Simulation summary

* LaRu2SiAs in I4mm, no. 107: r2SCAN energy above hull 58 meV/atom, cohesive energy 5.75 eV/atom, states at Fermi level 0.45 per eV per atom, unenhanced Sommerfeld coefficient 5.35 mJ/(mol K²), density 8.10 g/cm³
* CsKP in P-3m1, no. 164: r2SCAN+rVV10 energy above hull 70 meV/atom, cohesive energy 2.13 eV/atom, states at Fermi level 0.68 per eV per atom, unenhanced Sommerfeld coefficient 4.77 mJ/(mol K²), density 2.33 g/cm³
* Sr2MnPd3Ge4 in P-4m2, no. 115: r2SCAN energy above hull 37 meV/atom, cohesive energy 4.10 eV/atom, states at Fermi level 0.41 per eV per atom, unenhanced Sommerfeld coefficient 9.8 mJ/(mol K²), density 6.99 g/cm³
* LaInGe in Cmcm, no. 63: r2SCAN energy above hull 20 meV/atom, cohesive energy 4.14 eV/atom, states at Fermi level 0.30 per eV per atom, unenhanced Sommerfeld coefficient 2.10 mJ/(mol K²), density 6.49 g/cm³
* ScFe2C2 in Fddd, no. 70: r2SCAN energy above hull 124 meV/atom, cohesive energy 5.86 eV/atom, states at Fermi level 0.62 per eV per atom, unenhanced Sommerfeld coefficient 7.35 mJ/(mol K²), density 5.83 g/cm³
* SrCePd2Sn4 in Amm2, no. 38: r2SCAN energy above hull 5 meV/atom, cohesive energy 4.12 eV/atom, states at Fermi level 0.38 per eV per atom, unenhanced Sommerfeld coefficient 7.20 mJ/(mol K²), density 7.42 g/cm³, formation energy with spin-orbit coupling -0.741 eV/atom
* La12GeSi5 in Immm: r2SCAN energy above hull 48 meV/atom, cohesive energy 4.71 eV/atom, states at Fermi level 0.73 per eV per atom, unenhanced Sommerfeld coefficient 31.0 mJ/(mol K²), density 5.82 g/cm³
* spinel HgCr2Se4: r2SCAN energy above hull 0.0 meV/atom, cohesive energy 3.21 eV/atom, states at Fermi level 0.002 per eV per atom, unenhanced Sommerfeld coefficient 0.042 mJ/(mol K²), density 6.49 g/cm³, formation energy with spin-orbit coupling -0.706 eV/atom
* NbIrGa in P-62m, no. 189: r2SCAN energy above hull 0.0 meV/atom, cohesive energy 6.10 eV/atom, states at Fermi level 0.37 per eV per atom, unenhanced Sommerfeld coefficient 2.64 mJ/(mol K²), density 12.7 g/cm³, formation energy with spin-orbit coupling -0.630 eV/atom
* TaCo2Au in P4/mmm, no. 123: r2SCAN energy above hull 107 meV/atom, cohesive energy 5.20 eV/atom, states at Fermi level 0.34 per eV per atom, unenhanced Sommerfeld coefficient 3.20 mJ/(mol K²), density 14.97 g/cm³, formation energy with spin-orbit coupling -0.028 eV/atom
* Y6GaAs2Se3 in C2/m: r2SCAN energy above hull 16 meV/atom, cohesive energy 5.20 eV/atom, states at Fermi level 0.26 per eV per atom, unenhanced Sommerfeld coefficient 7.4 mJ/(mol K²), density 5.55 g/cm³
* GdPd2Si2 in I4/mmm, no. 139: r2SCAN energy above hull 0.0 meV/atom, cohesive energy 5.27 eV/atom, states at Fermi level 0.43 per eV per atom, unenhanced Sommerfeld coefficient 5.05 mJ/(mol K²), density 8.25 g/cm³
* ScPd2 in C2/m, no. 12: r2SCAN energy above hull 9 meV/atom, cohesive energy 4.98 eV/atom, states at Fermi level 0.42 per eV per atom, unenhanced Sommerfeld coefficient 2.94 mJ/(mol K²), density 8.70 g/cm³
* ZrAgZn in P63/mmc, no. 194: r2SCAN energy above hull 41 meV/atom, cohesive energy 3.53 eV/atom, states at Fermi level 0.46 per eV per atom, unenhanced Sommerfeld coefficient 3.27 mJ/(mol K²), density 8.31 g/cm³
* YScRuRh in F-43m, no. 216: r2SCAN energy above hull 40 meV/atom, cohesive energy 5.66 eV/atom, states at Fermi level 0.46 per eV per atom, unenhanced Sommerfeld coefficient 4.32 mJ/(mol K²), density 7.80 g/cm³
* Nb8Zn in I4/mmm, no. 139: r2SCAN energy above hull 38 meV/atom, cohesive energy 5.88 eV/atom, states at Fermi level 0.95 per eV per atom, unenhanced Sommerfeld coefficient 20.16 mJ/(mol K²), density 8.46 g/cm³
* V5Cr4Co in P4/mmm, no. 123: r2SCAN energy above hull 47 meV/atom, cohesive energy 4.22 eV/atom, states at Fermi level 0.81 per eV per atom, unenhanced Sommerfeld coefficient 19.2 mJ/(mol K²), density 6.94 g/cm³
* Sc2Mg6Zr in P6/mmm, no. 191: r2SCAN energy above hull 62 meV/atom, cohesive energy 2.65 eV/atom, states at Fermi level 0.90 per eV per atom, unenhanced Sommerfeld coefficient 19.17 mJ/(mol K²), density 2.63 g/cm³
* Fe2Ni9Ir in P4/mmm, no. 123: r2SCAN energy above hull 26 meV/atom, cohesive energy 4.93 eV/atom, states at Fermi level 0.87 per eV per atom, unenhanced Sommerfeld coefficient 24.7 mJ/(mol K²), density 10.34 g/cm³, formation energy with spin-orbit coupling -0.067 eV/atom
* SrAlSi in P63/mmc: r2SCAN energy above hull 0.0 meV/atom, cohesive energy 3.81 eV/atom, states at Fermi level 0.41 per eV per atom, unenhanced Sommerfeld coefficient 2.91 mJ/(mol K²), density 3.17 g/cm³; vs experiment: SrAlSi (phase not stated): Sommerfeld coefficient = 5.4 mJ/(mol K²)
* CuAu5 in P4/mmm: r2SCAN energy above hull 1 meV/atom, cohesive energy 3.52 eV/atom, states at Fermi level 0.28 per eV per atom, unenhanced Sommerfeld coefficient 3.96 mJ/(mol K²), density 17.54 g/cm³, formation energy with spin-orbit coupling -0.024 eV/atom
* CrZr3S8 in R-3m, no. 166: r2SCAN+rVV10 energy above hull 114 meV/atom, cohesive energy 5.33 eV/atom, states at Fermi level 0.54 per eV per atom, unenhanced Sommerfeld coefficient 15.4 mJ/(mol K²), density 3.67 g/cm³
* Sc12Ni5In in Immm, no. 71: r2SCAN energy above hull 0.0 meV/atom, cohesive energy 4.48 eV/atom, states at Fermi level 0.93 per eV per atom, unenhanced Sommerfeld coefficient 39.4 mJ/(mol K²), density 4.44 g/cm³
* Sc4MgNi in F-43m, no. 216: r2SCAN energy above hull 18 meV/atom, cohesive energy 3.92 eV/atom, states at Fermi level 0.97 per eV per atom, unenhanced Sommerfeld coefficient 13.68 mJ/(mol K²), density 3.37 g/cm³